Formula & Symmetry & Case & Theory & Remark & Result \\
\hline
anticotunnite lithium oxide & - & Na substituting for Li ($\mathrm{Na_{Li}}$), Wyckoff position 4c at (0.01, 0.25, 0.16), growth conditions giving the defect its lowest formation energy & r2SCAN with HSE06 band edges & - & formation energy at the VBM for charge state +1 -0.44 eV; formation energy at the VBM for charge state 0 0.44 eV \\
Ba2 Mo1 O6 Zn1 & Fm$\bar{3}$m & N substituting for O ($\mathrm{N_{O}}$), defect formation energy minimized over growth conditions & r2SCAN with HSE06 band edges & - & formation energy at the VBM for charge state 0 2.67 eV; formation energy at the VBM for charge state -1 4.12 eV \\
Be1 S4 Zn3 & I$\bar{4}$2m & Zn antisite on the Be site ($\mathrm{Zn_{Be}}$), defect formation energy minimized over growth conditions & r2SCAN with HSE06 band edges & - & formation energy at the VBM for charge state +2 0.99 eV; formation energy at the VBM for charge state 0 0.05 eV; formation energy at the VBM for charge state -2 8.38 eV \\
Nb2 Si1 Te4 & P2$_1$/c & Nb monovacancy ($\mathrm{V_{Nb}}$), site 4e, (x, y, z) = (0.35, 0.71, 0.25), μ limit with the lowest defect E$_{form}$ & r2SCAN+rVV10 with HSE06 band edges & - & formation energy at the VBM for charge state 0 1.40 eV; formation energy at the VBM for charge state -1 1.44 eV; formation energy at the VBM for charge state -2 1.93 eV; formation energy at the VBM for charge state -3 2.38 eV \\
SrSi6N8 & Imm2 & Si vacancy, site 4d at 0 0.37 0.49, in the growth that favours it most & r2SCAN with HSE06 band edges & - & formation energy at the VBM for charge state +1 7.30 eV; formation energy at the VBM for charge state 0 8.05 eV; formation energy at the VBM for charge state -1 9.31 eV; formation energy at the VBM for charge state -2 11.11 eV; formation energy at the VBM for charge state -3 13.95 eV; formation energy at the VBM for charge state -4 18.09 eV \\
Br3 Ir1 Te6 & R$\bar{3}$c & O substituting for Br ($\mathrm{O_{Br}}$), in equilibrium with the competing phases the host would decompose into & r2SCAN+rVV10 with HSE06 band edges & further charges may be stable & formation energy at the VBM for charge state 0 1.46 eV; formation energy at the VBM for charge state -1 2.02 eV \\
Al1 Ca3 N3 & P2$_1$/c & Ca monovacancy ($\mathrm{V_{Ca}}$), site 4e, (x, y, z) = (0.35, 0.72, 0.8), μ limit with the lowest defect E$_{form}$ & r2SCAN with HSE06 band edges & - & formation energy at the VBM for charge state +1 3.11 eV; formation energy at the VBM for charge state -1 4.05 eV; formation energy at the VBM for charge state -2 4.89 eV \\
Cd1 Cs1 Er1 Te3 & Cmcm & Dy substituting for Cd ($\mathrm{Dy_{Cd}}$), defect formation energy minimized over growth conditions & r2SCAN+rVV10 with HSE06 band edges & further charges may be stable & formation energy at the VBM for charge state +1 0.15 eV; formation energy at the VBM for charge state -1 4.12 eV \\
ordered BeSnAs$_{1.5}$P$_{0.5}$ & C2 & O substituting for As ($\mathrm{O_{As}}$), Wyckoff position 4c at (0.25, 0.74, 0.7), growth conditions giving the defect its lowest formation energy & r2SCAN with HSE06 band edges & further charges may be stable & formation energy at the VBM for charge state +1 3.59 eV; formation energy at the VBM for charge state -1 3.85 eV; formation energy at the VBM for charge state -2 4.98 eV; formation energy at the VBM for charge state -3 6.47 eV \\
Bi6 O18 Te1 Ti3 & P1 & Ti monovacancy ($\mathrm{V_{Ti}}$), 1a site, fractional coordinates 0.36, 0.04, 0.78, growth limit where the defect forms most readily & r2SCAN with HSE06 band edges & - & formation energy at the VBM for charge state +1 3.67 eV; formation energy at the VBM for charge state 0 4.54 eV; formation energy at the VBM for charge state -1 5.97 eV; formation energy at the VBM for charge state -2 7.45 eV; formation energy at the VBM for charge state -3 9.04 eV; formation energy at the VBM for charge state -4 10.44 eV \\
Cu2CdSnTe2S2 & Fmm2 & Te vacancy, in the growth that favours it most & r2SCAN+rVV10 with HSE06 band edges & further charges may be stable & formation energy at the VBM for charge state 0 0.66 eV \\
Mg2 N3 P1 & Cmc2$_1$ & vanadium substituting for Mg, defect formation energy minimized over growth conditions & r2SCAN with HSE06 band edges & - & formation energy at the VBM for charge state +3 -1.80 eV; formation energy at the VBM for charge state +2 -1.76 eV; formation energy at the VBM for charge state 0 1.73 eV; formation energy at the VBM for charge state -1 5.84 eV; formation energy at the VBM for charge state -2 11.29 eV \\
cubic Sc2O3 & Ia-3 & H on O's site, in the growth that favours it most & r2SCAN with HSE06 band edges & - & formation energy at the VBM for charge state +1 -3.95 eV; formation energy at the VBM for charge state 0 0.97 eV; formation energy at the VBM for charge state -1 6.17 eV \\
15R-silicon carbide & - & C monovacancy ($\mathrm{V_{C}}$), 3a site, fractional coordinates 0, 0, 0.32, growth limit where the defect forms most readily & r2SCAN with HSE06 band edges & - & formation energy at the VBM for charge state +2 0.72 eV; formation energy at the VBM for charge state +1 2.39 eV; formation energy at the VBM for charge state 0 4.29 eV; formation energy at the VBM for charge state -1 7.14 eV; formation energy at the VBM for charge state -2 10.08 eV \\
CNAS (Ca$_3$Al$_3$NbSi$_2$O$_{14}$) & - & O monovacancy ($\mathrm{V_{O}}$), Wyckoff 2d, x = 1/3, y = 2/3, z = 0.78, chemical potentials most favourable to this defect & r2SCAN with HSE06 band edges & further charges may be stable & formation energy at the VBM for charge state +2 -5.88 eV; formation energy at the VBM for charge state +1 -1.47 eV; formation energy at the VBM for charge state 0 1.94 eV \\
Au3 S3 Sb1 & R3c & Se substituting for S ($\mathrm{Se_{S}}$), defect formation energy minimized over growth conditions & r2SCAN with HSE06 band edges & - & formation energy at the VBM for charge state 0 0.06 eV; formation energy at the VBM for charge state -2 4.52 eV \\
orthorhombic CaZrO3 & Pnma & Al on Zr's site, in the growth that favours it most & r2SCAN with HSE06 band edges & further charges may be stable & formation energy at the VBM for charge state +3 -1.20 eV; formation energy at the VBM for charge state +2 -0.08 eV; formation energy at the VBM for charge state +1 0.89 eV; formation energy at the VBM for charge state 0 1.86 eV; formation energy at the VBM for charge state -1 3.10 eV \\
monoclinic zinc tungstate & - & Cl substituting for O ($\mathrm{Cl_{O}}$), Wyckoff position 4g (0.24, 0.12, 0.6), chemical potential limit giving the lowest defect formation energy & r2SCAN with HSE06 band edges & - & formation energy at the VBM for charge state 0 2.37 eV; formation energy at the VBM for charge state -1 5.95 eV \\
BaSiN2 & Cmce & O on N's site, site 8f at 0 0.1 0.42, in the growth that favours it most & r2SCAN with HSE06 band edges & - & formation energy at the VBM for charge state +1 -1.57 eV; formation energy at the VBM for charge state 0 2.00 eV; formation energy at the VBM for charge state -1 4.79 eV \\
As2 Cu1 Ga3 Te2 & P$\bar{4}$m2 & Cu monovacancy ($\mathrm{V_{Cu}}$), defect formation energy minimized over growth conditions & r2SCAN+rVV10 with HSE06 band edges & - & formation energy at the VBM for charge state 0 0.21 eV; formation energy at the VBM for charge state -1 0.24 eV \\
Mg2HgZnSe4 & I-42m & N on Se's site, in the growth that favours it most & r2SCAN+rVV10 with HSE06 band edges & - & formation energy at the VBM for charge state +2 3.39 eV; formation energy at the VBM for charge state +1 3.29 eV; formation energy at the VBM for charge state -1 4.26 eV \\
As4 Ga2 Mg1 Sn1 & I$\bar{4}$2m & Mg monovacancy ($\mathrm{V_{Mg}}$), defect formation energy minimized over growth conditions & r2SCAN+rVV10 with HSE06 band edges & - & formation energy at the VBM for charge state +4 2.15 eV; formation energy at the VBM for charge state +3 2.02 eV; formation energy at the VBM for charge state +2 1.55 eV; formation energy at the VBM for charge state +1 2.18 eV; formation energy at the VBM for charge state -1 2.52 eV; formation energy at the VBM for charge state -2 2.86 eV \\
CaZnSi$_2$O$_6$ clinopyroxene & - & F substituting for O ($\mathrm{F_{O}}$), 8f site at (0.14, 0.25, 0.68), most favorable growth conditions for the defect & r2SCAN with HSE06 band edges & - & formation energy at the VBM for charge state +1 -2.44 eV; formation energy at the VBM for charge state -1 7.81 eV \\
Ag2GeTe2S & Cmc21 & Sr on Ag's site, in the growth that favours it most & r2SCAN+rVV10 with HSE06 band edges & - & formation energy at the VBM for charge state +1 1.19 eV; formation energy at the VBM for charge state 0 1.64 eV; formation energy at the VBM for charge state -1 2.10 eV \\
Nb2 P1 S10 & P2$_1$2$_1$2 & interstitial H ($\mathrm{H_{i}}$), defect formation energy minimized over growth conditions & r2SCAN+rVV10 with HSE06 band edges & further charges may be stable & formation energy at the VBM for charge state +1 0.89 eV; formation energy at the VBM for charge state -1 1.64 eV \\
LaBi3Te6 & P21/m & Sn on Bi's site, site 2e at 0.6 0.25 0.15, in the growth that favours it most & r2SCAN+rVV10 with HSE06 band edges & - & formation energy at the VBM for charge state 0 0.69 eV; formation energy at the VBM for charge state -1 0.69 eV \\
CaAgP & P-62m & Ca vacancy, in the growth that favours it most & r2SCAN with HSE06 band edges & - & formation energy at the VBM for charge state 0 1.12 eV; formation energy at the VBM for charge state -1 1.14 eV; formation energy at the VBM for charge state -2 1.23 eV \\
La1 Te3 Y1 & Cmcm & La antisite on the Y site ($\mathrm{La_{Y}}$), defect formation energy minimized over growth conditions & r2SCAN+rVV10 with HSE06 band edges & - & formation energy at the VBM for charge state 0 0.48 eV \\
CuAu-ordered InAlAs2 & P-4m2 & C on As's site, in the growth that favours it most & r2SCAN+rVV10 with HSE06 band edges & - & formation energy at the VBM for charge state 0 2.45 eV; formation energy at the VBM for charge state -1 2.49 eV \\
As1 S2 & P2$_1$ & F substituting for S ($\mathrm{F_{S}}$), 2a site, fractional coordinates 0.32, 0.51, 0.44, growth limit where the defect forms most readily & r2SCAN+rVV10 with HSE06 band edges & further charges may be stable & formation energy at the VBM for charge state +1 0.08 eV; formation energy at the VBM for charge state 0 1.39 eV; formation energy at the VBM for charge state -1 2.64 eV \\
Bi1 O3 Y1 & Pnma & Fe substituting for Y ($\mathrm{Fe_{Y}}$), defect formation energy minimized over growth conditions & r2SCAN with HSE06 band edges & further charges may be stable & formation energy at the VBM for charge state +1 0.65 eV; formation energy at the VBM for charge state 0 1.21 eV; formation energy at the VBM for charge state -1 3.33 eV \\
Ag2SeO3 & P21/c & F on O's site, site 4e at 0.31 0.22 0.81, in equilibrium with the phases into which the crystal would decompose & r2SCAN with HSE06 band edges & - & formation energy at the VBM for charge state +1 -0.89 eV; formation energy at the VBM for charge state 0 1.21 eV; formation energy at the VBM for charge state -1 3.36 eV \\